First-principles data

- Ti₃GaB (Cmcm, no. 63): r2SCAN meta-GGA unit cell volume 295.2 Å³, number of atoms in the cell 20
- Ta₃MoSe₂ (P4mm, no. 99): r2SCAN+rVV10 conventional cell volume 111.5 Å³, number of atoms in the cell 6
- Y₂VCrO₆ (P4/mmm, no. 123): DFT (PBE) cell volume V 112.2 Å³, number of atoms in the cell 10
- IrRhZnGa (F4̄3m, no. 216): SCAN+rVV10 unit-cell volume (Z = 4) 210.3 Å³
- PbAs2O6 (P-31m): r2SCAN meta-GGA conventional cell volume 114.5 Å³, number of formula units Z 1
- HfPd2Al (P4/mmm): PET-OMAD-S (machine-learned potential) cell volume 62.80 Å³, number of atoms in the cell 4
- Na3MnIn2 (Fd-3m): DFT (PBE) cell volume (96 atoms) 2533 Å³
- Y₂Zr₂Cu₇Al₄ (Cmm2, no. 35): r2SCAN meta-GGA unit cell volume 492.3 Å³, number of formula units Z 2, volume per atom 16.41 Å³